First-principles data

Task: estimate the r2SCAN meta-GGA result for La$_2$BC$_2$ (space group C2/m, No. 12).
Answer: average interband ε₂ between 800 and 2500 nm 7.4

Q: What does r²SCAN+rVV10 give for CaBiAuSe3 (space group P21/m)?
A: The average interband ε₂ between 800 and 2500 nm is 8.2.

Q: What does r2SCAN meta-GGA give for Pt$_3$Al (space group I4/mcm, No. 140)?
A: The average interband ε₂ between 800 and 2500 nm is 38.

Task: estimate the r2SCAN meta-GGA result for Sr$_2$AgSi$_3$ (space group Fmmm, No. 69).
Answer: average interband ε₂ between 800 and 2500 nm 13

Q: What does r2SCAN meta-GGA give for YScCu$_2$As$_4$ (space group P4mm, No. 99)?
A: The average interband ε₂ between 800 and 2500 nm is 19.

Task: estimate the r2SCAN meta-GGA result for Ru$_2$TaIn (space group P4/mmm, No. 123).
Answer: average interband ε₂ between 800 and 2500 nm 16

Q: What does r2SCAN meta-GGA give for Sc$_4$Pd$_2$PtAg (space group R$\bar{3}$m, No. 166)?
A: The average interband ε₂ between 800 and 2500 nm is 22.

Q: What does r2SCAN meta-GGA give for Sr2ScIr4Sn3 (space group P-4m2)?
A: The average interband ε₂ between 800 and 2500 nm is 28.